| crystal | symmetry | case | functional | result |
|---|---|---|---|---|
| Y6CoS5 | C2/m | - | r2SCAN | magnetic moment per atom 0.08 μB/atom |
| Ag2PO4 | Fddd | (010) face, top layer 2 O, then Ag | r2SCAN | out-of-plane displacement of outer oxygen atoms (positive away from the slab centre) -0.05 Å |